Within PBEsol, the (10-11) surface of KRuO3 (R-3m) (13.4 Å film) is found to have a near-Fermi-level density of states (DOS, window half-width ≈ 0.2 eV) of 0.500 states/eV per atom. MnZnSn (P4/nmm) was studied in HSE06 (remark: not the ground state), where its formation enthalpy equals 0.0 eV per atom. In experiments on CsBH4 (Fm-3m), the refractive index is 1.498 (at 589 nm). CsBH4 (F-43m) was studied in LDA, where its wavenumber of the lowest-lying optical phonon at the Brillouin zone centre (negative if imaginary) equals 178.6 cm-1, its mean electronic dielectric constant ε∞ equals 2.597, its directionally averaged long-wavelength refractive index equals 1.611 and its ne − no equals 0.000. FeCoP (P-62m) was studied in r2SCAN, where its color coordinate L* equals 78, its CIELAB a* equals 4, its b* equals 3 and its C*ab equals 5.